{"compound": "La3SmCr4O12", "space_group": "Pm", "method": "PBE+U", "cell volume [Å³]": 243.0, "number of formula units Z": 1}
{"compound": "orthorhombic TaVN2", "space_group": "Amm2", "method": "PET-OMat-S (machine-learned potential)", "unit cell volume (Z = 4) [Å³]": 157.7, "volume per atom [Å³]": 9.854}
{"compound": "naquite (iron monosilicide)", "method": "DFT-PBE", "unit cell volume [Å³]": 88.56, "number of formula units Z": 4}
{"compound": "tetragonal MoRh2Al", "space_group": "P4/mmm", "method": "DFT-PBEsol", "cell volume V [Å³]": 54.79, "number of formula units Z": 1}
{"compound": "trigonal CdZnS2Cl", "space_group": "P-3m1", "method": "rev-vdW-DF2", "volume of the conventional unit cell (10 atoms) [Å³]": 224.6, "volume per atom [Å³]": 22.46}
{"compound": "C8H8OS2", "space_group": "P-1", "method": "HSE06+D3(BJ)", "remark": "doubtful: the cell isn't fully relaxed", "conventional cell volume [Å³]": 393.0, "number of atoms in the cell": 38}
{"compound": "hexagonal Ti2CoGa3", "space_group": "P6_3/mmc", "method": "DFT-r2SCAN", "cell volume V (Z = 2) [Å³]": 172.3}
{"compound": "In2AlN3", "space_group": "I-4m2", "method": "r2SCAN-L", "cell volume V [Å³]": 165.3, "number of formula units Z": 2}
{"compound": "orthorhombic RbK5O2Cl2", "space_group": "Amm2", "method": "r2SCAN+rVV10", "unit cell volume (20 atoms) [Å³]": 536.0, "volume per atom [Å³]": 26.80}
{"compound": "hexagonal LaMn2Ag3", "space_group": "P6/mmm", "method": "DFT-PBE", "unit cell volume [Å³]": 125.7, "number of formula units Z": 1}
{"compound": "SrLu2Al2O7", "space_group": "Cmcm", "method": "r2SCANh", "unit-cell volume (Z = 4) [Å³]": 520.8, "volume per atom [Å³]": 10.85}
{"compound": "ZrTiO4", "space_group": "I-4m2", "method": "MACE-MPA-0 (machine-learned potential)", "cell volume [Å³]": 161.0, "number of atoms in the cell": 12, "volume per atom [Å³]": 13.41}
{"compound": "Pt3TeSe5", "space_group": "P31m", "method": "rev-vdW-DF2", "unit-cell volume [Å³]": 192.6, "number of formula units Z": 1}
{"compound": "Ba2SrMg", "space_group": "F-43m", "method": "DFT-r2SCAN", "conventional cell volume [Å³]": 749.7, "number of atoms in the cell": 16}
{"compound": "rhombohedral TlGaF6", "space_group": "R-3", "method": "DFT-HSE06", "volume of the conventional unit cell (hexagonal axes) [Å³]": 343.5, "number of formula units Z": 3, "volume per atom [Å³]": 14.31}
{"compound": "Ge3As4", "space_group": "P-43m", "method": "DFT (LDA)", "cell volume (7 atoms) [Å³]": 160.9}
{"compound": "monoclinic Ta10VMo", "space_group": "C2/m", "method": "PET-OMat-S (machine-learned potential)", "unit-cell volume [Å³]": 424.4, "number of atoms in the cell": 24}
{"compound": "MgHfNbN3", "space_group": "Imm2", "method": "DFT-PBEsol", "cell volume V [Å³]": 127.6, "number of atoms in the cell": 12}
{"compound": "rhombohedral TaSTe", "space_group": "R3m", "method": "optB88-vdW", "unit-cell volume (hexagonal axes, 9 atoms) [Å³]": 213.7, "volume per atom [Å³]": 23.74}
{"compound": "chalcopyrite AuInTe2", "method": "r2SCANh", "unit cell volume (16 atoms) [Å³]": 529.2}
{"compound": "hexagonal Mg6BSi2", "space_group": "P-62m", "method": "DFT-PBE", "unit cell volume (9 atoms) [Å³]": 160.4}
{"compound": "monoclinic GaGeSiP", "space_group": "Cc", "method": "r2SCAN+rVV10", "unit cell volume (Z = 4) [Å³]": 327.5}
{"compound": "orthorhombic ZrTiAl", "space_group": "Cmcm", "method": "DFT-r2SCAN", "unit cell volume [Å³]": 224.4, "number of formula units Z": 4}
{"compound": "tetragonal Ag2Au5Zn2In", "space_group": "P4/mbm", "method": "DFT-r2SCAN", "unit-cell volume (20 atoms) [Å³]": 357.6}